Calculated properties

r2SCAN+rVV10 predicts that Y<sub>2</sub>CuInTe<sub>4</sub> (space group Cmcm, no. 63) has an electron occupation of the 4d subshell per yttrium atom of 1.9, an electron occupation of the 3d subshell per copper atom of 9.8, an occupied Cu 3d band center relative to the valence band maximum of -2.56 eV, an electron occupation of the 5s subshell per indium atom of 1.9, an occupied In 5s band center relative to the valence band maximum of -3.61 eV and an electron occupation of the 5p subshell per indium atom of 1.1.

r2SCAN meta-GGA predicts that Ta<sub>4</sub>ZnGaC<sub>2</sub> (space group P-6m2, no. 187) has a cell volume per atom of 14.2 Å³/atom.

r2SCAN meta-GGA predicts that Sr(OH)Cl (space group P6<sub>3</sub>mc, no. 186) has a 1D u<sub>rms</sub>(Sr) at 0 K of 0.045 Å, a 1D u<sub>rms</sub>(O) at 0 K of 0.066 Å, a 1D u<sub>rms</sub>(H) at 0 K of 0.151 Å and a 1D u<sub>rms</sub>(Cl) at 0 K of 0.062 Å.

r2SCAN meta-GGA predicts that NdAuSn (space group P63/mmc) has a Fermi-level density of states g(E<sub>F</sub>) in the presence of SOC of 0.34 per eV per atom.